monoclinic Hf3S4Se2 (Cm, No. 8) by HSE06+D3(BJ) -> volume of the conventional unit cell (18 atoms) 397.8 Å³
tetragonal Ba3SrF4Cl4 (I4mm, No. 107) by PBE -> unit cell volume 559.3 Å³, number of formula units Z 2
hexagonal ErFe2Co3 (P6/mmm, No. 191) by r2SCAN -> unit-cell volume 83.58 Å³, number of formula units Z 1
monoclinic TlCe(CO3)2 (C2/c, No. 15) by r2SCAN+U -> unit-cell volume 588.4 Å³, number of formula units Z 4